At the rev-vdW-DF2 level, PdGa8Ge3Br32 (No. 12) shows a cell volume V of 2839 Å³ and a number of atoms in the cell of 88.
At the r2SCAN meta-GGA level, InGaF4 (C2/c) shows a volume of the conventional unit cell of 341.5 Å³, a number of atoms in the cell of 24 and a volume per atom of 14.23 Å³.
At the r2SCAN meta-GGA level, BaRh2P2 (No. 139) shows a unit cell volume (10 atoms) of 198.1 Å³.
According to SevenNet-0 (machine-learned potential), anatase-type ZrO2 (I41/amd) has a cell volume of 179.1 Å³ and a number of formula units Z of 4.
At the DFT (PBEsol) level, MgZn2SSe2 (Immm) shows a unit cell volume (12 atoms) of 216.4 Å³ and a volume per atom of 18.03 Å³.
At the DFT (PBE) level, indium(I) iodide (No. 63) shows a unit-cell volume (8 atoms) of 313.8 Å³ and a volume per atom of 39.22 Å³.
At the DFT-LDA level, Mg3ScAg4 (No. 229) shows a cell volume (Z = 2) of 279.9 Å³.
According to r2SCAN meta-GGA, Y2Ni12As7 (No. 174) has a cell volume of 284.8 Å³ and a number of formula units Z of 1.